Calculated properties

Task: estimate the DFT (PBEsol) result for Na₄HClBr₂ [#10].
Answer: volume 23 Å³/atom